tetragonal MnBiO₄ [I4₁/amd, tetragonal]; PBEsol+SOC (remark: other calculations of this phase find no net moment); net magnetic moment per f.u.: 1.99 μ_B
hexagonal VBr₃ [P6₃/mcm, hexagonal]; r²SCAN+U+rVV10; magnetic moment: 0.00 μB per formula unit
orthorhombic Ho₂Ni₂Pb [Cmmm, orthorhombic]; DFT-r2SCAN (remark: 4f moments left out); total spin moment: 0.00 μB per formula unit
TaFeNiAl [F-43m]; DFT-r2SCAN; magnetic moment: 2.00 μB per formula unit
tetragonal Cs₂NiF₄ [I4/mmm, tetragonal]; PBE+U; total magnetic moment: 0.00 μB/formula unit
LuWO4 [Cmmm]; r²SCAN+U; total magnetic moment: 0.00 μB/formula unit
Ti9Si12Se2S [I-4m2]; DFT-r2SCAN; total magnetic moment: 0.00 μB per formula unit
cubic YBe₃N₃ [Pm3̄n, cubic]; DFT-r2SCAN; net moment per formula unit: 0.00 μB
orthorhombic Sr₄Fe₄O₁₁ [Pmm2, orthorhombic]; DFT-r2SCAN; net magnetic moment: 0.00 μB/formula unit
tetragonal Na₄Pt₂B [I4/mmm, tetragonal]; DFT-r2SCAN; net magnetic moment: 0.00 μB per formula unit
tetragonal CrO₂ [I4̄2d, tetragonal]; DFT-r2SCAN; magnetic moment: 2.00 μB/formula unit
orthorhombic NiSe [Cmcm, orthorhombic]; DFT (LDA); magnetic moment: 0.00 μB per formula unit
trigonal Co₁₇Ag₂₀GaGe₃ [P3̄, trigonal]; DFT-r2SCAN (remark: the magnetic order is undecided); total magnetic moment per formula unit: 28.67 μB
Sc2Co3Ga [P63/mmc]; DFT-r2SCAN; magnetic moment per formula unit: 3.81 μB
monoclinic Na₃AlTe₃ [P2₁/c, monoclinic]; r²SCAN+rVV10; net moment: 0.00 μB/formula unit
orthorhombic MnFe₂CoNi₈ [Pmm2, orthorhombic]; DFT-r2SCAN (remark: another spin order may be lower); magnetic moment: 16.73 μB/formula unit